Computed values

Calculations on K2MoI4Cl2 [C2/m] with r2SCAN+U+rVV10 yield a total magnetic moment of 2.00 μB/formula unit.
Calculations on Sc2Ir5GaB2 [P4/mbm] with DFT (r2SCAN) yield a magnetic moment of 0.00 μB per formula unit.
Calculations on Pb2RuGeO6 [I4/m] with DFT (r2SCAN) (remark: another spin order may be lower) yield a total magnetic moment of 2.00 μB/formula unit.
Calculations on MnReF6 [P2/c] with r2SCAN+U yield a total spin moment of 0.00 μB per formula unit.
With DFT (r2SCAN), we obtain for cubic GdPd7 [Fm-3m] (remark: the magnetic order is undecided) a magnetic moment of 6.9 μB per formula unit.
With DFT (r2SCAN), we obtain for Ti6Zn5Sn [Cmmm] a total magnetic moment of 0.00 μB/formula unit.
With BEEF-vdW, we obtain for cubic Ba2FeO6Ti [Fm-3m] a magnetic moment per formula unit of 4.00 μB.
With DFT (r2SCAN), we obtain for hexagonal Rh3W [P6_3/mmc] a net magnetic moment of 0.00 μB per formula unit.
With DFT (r2SCAN), we obtain for CeTiGe2 [P21/m] a total spin moment per formula unit of 0.10 μB.
Calculations on monoclinic Ni3SSe2 [Cm] with DFT (r2SCAN) yield a total magnetization per formula unit of 0.00 μ_B.
Calculations on Li3Tl [Fm-3m] with DFT (r2SCAN) yield a total spin moment of 0.00 μB per formula unit.
Calculations on stibioclaudetite (AsO3Sb) with r2SCAN+rVV10 yield a net moment per formula unit of 0.00 μB.
With r2SCAN+rVV10, we obtain for K2ThS3 [C2/m] a total magnetic moment per formula unit of 0.00 μB.
With HSEsol, we obtain for monoclinic Ba8Nb7NiO28 [Cm] (remark: the magnetic order is undecided) a total magnetic moment of 5.00 μB per formula unit.
Calculations on trigonal AuCl6MnRb2 [P-3m1] with DFT-PBE (remark: another spin order may be lower) yield a total magnetic moment of 4.00 μB/formula unit.
With optB88-vdW, we obtain for Fe7Al2 [P-3m1] a magnetic moment per formula unit of 14.72 μB.